Calculated properties

Calculations on SrCa4Au2 intermetallic (#11) with DFT (r2SCAN) yield a hull distance of 51 meV per atom, an atomization energy per atom of 2.93 eV per atom, a N(E_F) of 0.83 per eV per atom, a band value of the electronic specific heat coefficient of 13.65 mJ/(mol K²), a volumetric mass density of 4.66 g/cc and a formation energy with SOC of -0.522 eV per atom. Calculations on dysprosium iridium germanide (DyIrGe2) (#71) with DFT (r2SCAN) (remark: 4f levels left out) yield a hull distance of 0.0 meV per atom, a N(E_F) of 0.28 per eV per atom, a band value of the electronic specific heat coefficient of 2.64 mJ/(mol K²), a volumetric mass density of 11.02 g/cc and a formation energy with SOC of -0.879 eV per atom.